Calculated properties

Ti5Sn2Sb (space group Pbam) | DFT-r2SCAN | mean atomic volume: 18.7 Å^3/atom
orthorhombic BaCu₃Zn₂ (space group Cmcm) | DFT-r2SCAN | shear modulus: 26.0 GPa | Young's modulus (Y): 69.1 GPa | Poisson's ratio σ: 0.33 | density: 6.98 g cm⁻³ | bulk modulus of elasticity: 66.6 GPa | universal elastic anisotropy index: 0.54
monoclinic Rb₄CuAgP₂ (space group C2/m) | r2SCAN+rVV10 shifted to the HSE06 gap | index of refraction along b at a wavelength of 589 nm: 2.46 | principal refractive index at 589 nm (axis close to the bc-plane normal): 2.95 | refractive index n for 589 nm light polarised at 3° to the c axis: 3.17
tetragonal ScCo₂Ni₄ (space group I4/mmm) | DFT-r2SCAN | minimum Co–Co interatomic distance: 2.31 angstrom | minimum Ni–Ni interatomic distance: 2.38 angstrom | d_NN(Sc–Ni): 2.59 angstrom
rhombohedral MgB₂GeO₆ (space group R3̄) | G0W0+BSE | binding energy of the lowest Q = 0 exciton: 0.875 eV | lowest dipole-allowed exciton energy: 6.962 eV | n at 589 nm including e–h interaction: 1.796
monoclinic Tl₄C₂SeS₅ (space group C2) | DFT-PBEsol | computed band gap E_g: 1.43 eV
hexagonal ZrS₂ (space group P6₃mc), vanadium-on-zirconium substitution | DFT-HSE06 | (0/1-) defect level above the top of the valence band: 0.54 eV | (0/1-) defect level below the bottom of the conduction band: 1.24 eV
tetragonal MgHgZn₂Se₄ (space group I4̄2m) | TASK | computed band gap E_g: 2.29 eV